Compound	Space group	Method	Bulk modulus B [GPa]
CuGe12Si16P3	P1, triclinic	r2SCAN	86
ScTaPt2Sn2	Pmn2_1, orthorhombic	r2SCAN	147